DFT results

| crystal | symmetry | system | functional | remark | result | measured |
|---|---|---|---|---|---|---|
| Cu₂RbI₃ | Cmcm | - | r2SCAN+rVV10 | - | 4p-projected electron count per Rb site in the occupied bands 6.0; occupied Rb 4p band centre relative to the VBM -11.10 eV; 3d-projected electron count per Cu site in the occupied bands 9.9; occupied Cu 3d band centre relative to the VBM -1.36 eV; 5p-projected electron count per I site in the occupied bands 5.5; occupied I 5p band centre relative to the VBM -2.80 eV | - |
| Cd₄SSeTe₂ | R3m | (0001) plane strained biaxially by -0.5% | r²SCAN | - | calculated Eg (direct) 0.486 eV | - |
| W₇Si₃ | P4/nmm | - | r²SCAN | - | volume per atom 15 Å3/atom | - |
| Ga₄Rh₂Sc₃ | C2/m | - | r²SCAN | - | free-carrier plasma frequency 3.82 eV; RMS Fermi velocity 4.39 ×10⁵ m/s; ρλ 15.9 ×10⁻¹⁶ Ω m²; ħω_p,min 3.56 eV; maximum plasma energy ħω_p 4.11 eV; resistivity × MFP along the best axis 14.8 ×10⁻¹⁶ Ω m² | - |
| W₃Bi₁₇O₃₄ | P1 | - | r2SCAN+U+rVV10 | - | density 9.07 g cm⁻³; signed distance to the hull of all other phases (positive above) 57 meV/atom | - |
| Rh₃IrHf₄As₄ | P4̄3m | - | GGA-PBEsol | doubtful: the gap is so narrow that the bands may be inverted | hole effective mass (harmonic mean over directions) 0.197 m_e | - |
| SnRuU | P6̄2m | - | HSE | - | calculated band gap 0.0 eV | band gap = 0 eV (ZrNiAl type, a metal, no gap) |
| Ta3Ni20B6 | Fm-3m | dilute Si solute | r²SCAN | it replaces Ta | enthalpy of solution at saturation 0.34 eV; volume change of the host lattice -3.7 Å³ per solute atom | - |
| Pt₆La₂P | C2/m | - | r²SCAN | - | bare intraband plasma frequency ħω_p 3.36 eV; lowest principal unscreened plasma frequency 2.94 eV; lowest plasmon energy 12.51 eV; Q_LSP (−ε′/ε″) at 633 nm 0.06; solar absorptance αs (opaque) 44 %; daylight transmittance of a 10 nm film 25 % | - |
| ZnTa₂Ti₂ | Fmmm | - | r²SCAN | - | free-carrier plasma frequency 4.55 eV; RMS Fermi velocity 3.87 ×10⁵ m/s; ρλ 9.91 ×10⁻¹⁶ Ω m²; ħω_p,min 2.79 eV; maximum plasma energy ħω_p 5.69 eV; resistivity × MFP along the best axis 6.35 ×10⁻¹⁶ Ω m² | - |
| amorphous Si68Y24Sr8 oxide | - | - | r2SCAN+rVV10 | a learned potential made the glass | constant-volume specific heat (harmonic approximation, 500 K) 0.751 J/g·K; constant-volume specific heat (harmonic approximation, 600 K) 0.792 J/g·K | - |
| PuSrCs₂O₆ | Fm3̄m | - | r²SCAN | - | bulk modulus divided by modulus of rigidity 1.95; compressional wave velocity 4.22 km s⁻¹; transverse wave speed cT 2.33 km s⁻¹; Debye velocity 2.60 km s⁻¹; ΘD 293 K; theoretical minimum κL 0.71 W/m-K | - |
| C20H14O2 | P-1 | - | r2SCAN+rVV10 | - | mean atoms-in-molecules (AIM) basin volume for C 10.2 Å^3; mean atoms-in-molecules (AIM) basin volume for H 5.8 Å^3; mean atoms-in-molecules (AIM) basin volume for O 14.9 Å^3 | - |
| Mo3Al2Ge4 | C2 | - | r²SCAN | - | ε1 at 633 nm 18; Im(ε) at 633 nm 19 | - |
| BaSi₂ (112) | I4₁/amd | - | r²SCAN | - | surface energy γ 0.5 J/m² | - |
| GaMg₂SbN₄ | Pmn2₁ | Sb vacancy | HSE | - | triple donor level (2+/3+) above Ev 1.32 eV; triple donor level (2+/3+) below Ec 1.32 eV; double donor level (+/2+) above Ev 1.51 eV; double donor level (+/2+) below Ec 1.13 eV; donor level (0/+) above Ev 2.20 eV; donor level (0/+) below Ec 0.44 eV | - |
| Pd₄TiW | P4/mmm | - | PET-OMAD-S (machine-learned potential) | without LO-TO splitting | highest optical phonon frequency at Γ 273 1/cm | - |
| CaFe₂Sb₂P₆O₂₄ | R3̄ | - | r2SCAN+U | without LO-TO splitting | highest optical phonon frequency at Γ 1258 1/cm | - |
| Ge₂P₂S₆ | P2₁/c | - | r²SCAN | - | C46 -2.3 GPa | - |
| In₈PdSc₂ | P4/mmm | - | r2SCAN, from the optical spectrum | - | Drude plasma frequency 4.94 eV | - |
| hexagonal GaN | - | complex formed by a S dopant on a N site and interstitial F | HSE | the host may rearrange around S_N–F_i(+2); F_i can rearrange into a lower defect | pairing energy for Fermi level at the valence band maximum (positive if bound) 0.09 eV | - |
| ordered SnSe₀.₅Te₀.₅ | - | freestanding sheet, at the lattice parameters of Ge₂SeTe | LDA | - | D(E) averaged from about 0.2 eV below to about 0.2 eV above EF 0.085 states/eV per atom | - |
| RbCd4P2As | P4/mmm | - | r²SCAN | - | E_form -0.3 eV/atom | - |
| Al₃Pt₂ | P3̄m1 | - | TM | - | D(E) averaged from about 0.2 eV below to about 0.2 eV above EF 0.174 states/eV per atom | - |
| ZrSeTe | P-1 | on the lattice of ReSeTe | rev-vdW-DF2 | - | mean distance to the closest neighbouring atom 2.699 angstrom; mean distance between the zirconium site and the 9 closest atoms 2.980 angstrom | - |
| CoLa₃SiS₇ | P6₃ | - | r²SCAN | - | mean Bader charge on lanthanum atoms 1.93 e; mean Bader charge on cobalt atoms 0.64 e; mean Bader charge on silicon atoms 2.72 e; mean Bader charge on sulfur atoms -1.31 e | - |
| Fe₂LiCsSe₄ | Pma2 | - | r²SCAN | - | magnetization M 0.0 Bohr magnetons per atom | - |
| Na₂CaS₂O₈ | C2/c | - | r²SCAN | - | bandgap pressure coefficient αP 95.5 meV/GPa; calculated band gap volume deformation potential -4.54 eV; calculated dE_g^dir/d ln V -4.95 eV; bulk modulus −V(∂P/∂V) 47.5 GPa | - |
| Ni₄MgDyH₆ | F4̄3m | - | r2SCAN, with independent particles | - | extinction coefficient k of the film at 193 nm 1.36; film n at 193 nm 1.77 | - |
| Pa₂K₂Te₅ | Cmce | - | HSE | - | calculated min. direct gap 0.51 eV | - |
| NbTiB₃ (010) | Cmcm | - | RPBE | on (010), with the saddle 0.24 eV below the gas | activation barrier Ea for dissociating gaseous NH₃ on the surface, calculated with the RPBE functional 0.00 eV | - |
| C₂₂H₃₄Cu₂I₂O₄S₄ | C2/m | - | r2SCAN+rVV10 | - | shear modulus 8.0 GPa; Young's modulus 20.2 GPa; Poisson's ratio (μ) 0.26; density 2.13 g cm⁻³; bulk modulus −V(∂P/∂V) 13.5 GPa; universal anisotropic index 0.50 | - |